DFT results

InCrVF6 (P312) / r²SCAN+U / T$_C$: 16 K / mean-field estimate of the ordering temperature: 34 K / Weiss temperature: 34 K / magnon bandwidth: 12 meV / spin-wave stiffness: 6.2 meV Å² / exchange stiffness coefficient: 0.10 pJ/m
NaSrCd2F8 (Pmmm) / r2SCAN / T$_C$: 75 K / mean-field estimate of the ordering temperature: 129 K / Weiss temperature: 129 K / magnon bandwidth: 250 meV
GdSiBO5 (P31) / r2SCAN / T$_C$: 0.56 K / mean-field estimate of the ordering temperature: 0.85 K / Weiss temperature: 0.85 K / magnon bandwidth: 0.12 meV / spin-wave stiffness: 0.18 meV Å² / exchange stiffness coefficient: 0.01 pJ/m
Sr$_2$CoMnO$_6$ (I4/mmm, tetragonal) / r2SCAN / T$_C$: 347 K / mean-field estimate of the ordering temperature: 526 K / Weiss temperature: 508 K / magnon bandwidth: 161 meV
MnV$_2$TeO$_7$ (P$\bar{1}$, triclinic) / r²SCAN+U / T$_C$: 49 K / mean-field estimate of the ordering temperature: 191 K / Weiss temperature: 111 K / magnon bandwidth: 117 meV / spin-wave stiffness: 13 meV Å² / exchange stiffness coefficient: 0.25 pJ/m
Hf$_2$NbFe (P4/mmm, tetragonal) / r2SCAN / T$_C$: 332 K / mean-field estimate of the ordering temperature: 454 K / Weiss temperature: 454 K
chromium potassium sulfate (P$\bar{3}$, trigonal) / r²SCAN+U / T$_C$: 4.1 K / mean-field estimate of the ordering temperature: 8.7 K / Weiss temperature: 8.7 K / magnon bandwidth: 2.2 meV / spin-wave stiffness: 1.5 meV Å² / exchange stiffness coefficient: 0.01 pJ/m
NbVO$_4$ (I4$_1$/a, tetragonal) / r²SCAN+U / T$_C$: 26 K / mean-field estimate of the ordering temperature: 53 K / Weiss temperature: 53 K / magnon bandwidth: 32 meV / spin-wave stiffness: 8.9 meV Å² / exchange stiffness coefficient: 0.12 pJ/m
BaCa$_2$F$_7$ (C2/m, monoclinic) / r2SCAN / T$_C$: 5.2 K / mean-field estimate of the ordering temperature: 7.3 K / Weiss temperature: 7.3 K / magnon bandwidth: 7.6 meV / spin-wave stiffness: 17 meV Å² / exchange stiffness coefficient: 0.05 pJ/m
ScFe4B2 (Cmmm) / r2SCAN / T$_C$: 986 K / mean-field estimate of the ordering temperature: 1320 K / Weiss temperature: 1320 K / magnon bandwidth: 638 meV
Ba$_2$SrSbO$_6$ (Fm$\bar{3}$m, cubic) / r2SCAN / T$_C$: 110 K / mean-field estimate of the ordering temperature: 159 K / Weiss temperature: 159 K / magnon bandwidth: 683 meV
AgPdF$_6$ (Cc, monoclinic) / r2SCAN / T$_C$: 24 K / mean-field estimate of the ordering temperature: 31 K / Weiss temperature: 31 K / magnon bandwidth: 25 meV / spin-wave stiffness: 79 meV Å² / exchange stiffness coefficient: 0.30 pJ/m